First-principles data

L21 Co2NbAl
functional: r2SCAN+rVV10
unit-cell volume: 207.4 Å³
number of formula units Z: 4
volume per atom: 12.96 Å³